[r2SCAN+U] iron vanadium oxide (FeV2O4) in Fd-3m: volume of the unit cell (56 atoms) = 609.3 Å³
[r²SCAN] SnMoGe2 in Pmc21: volume of the unit cell (Z = 2) = 164.2 Å³, volume per atom = 20.52 Å³
[DFT-LDA] hafnium zirconium oxide (Hf3ZrO8) in Pmm2: volume of the unit cell = 127.2 Å³, number of formula units Z = 1
[rVV10] Hf3ZrSeTe7 in Cm: volume of the unit cell = 739.3 Å³, number of formula units Z = 2, volume per atom = 30.80 Å³
[rev-vdW-DF2] calcium bismuth oxide (Ca5BiO5) in P4/mmm: volume of the unit cell (Z = 1) = 173.2 Å³
[r²SCAN] β-Ag8SnSe6 (remark: it relaxed far from the starting structure): volume of the unit cell (30 atoms) = 698.1 Å³
[MACE-MPA-0 (machine-learned potential)] intermetallic Fe3Sn2Pb in P-6m2: volume of the unit cell = 112.9 Å³, number of formula units Z = 1
[r²SCAN] intermetallic CrFe5Al4 in P4/mmm (remark: doubtful: the cell isn't fully relaxed): volume of the unit cell (10 atoms) = 117.0 Å³
[PET-MAD-S 1.6 (machine-learned potential)] vacancy-ordered double perovskite Cs2PtI6: volume of the unit cell (36 atoms) = 1527 Å³
[r²SCAN] indium antimonide (InSb): volume of the unit cell (8 atoms) = 281.9 Å³
[r2SCAN+U] LiMn2F6 in P321: volume of the unit cell (Z = 3) = 305.6 Å³, volume per atom = 11.32 Å³
[vdW-DF2] 2H-Ge: volume of the unit cell = 105.6 Å³, number of atoms in the cell = 4, volume per atom = 26.39 Å³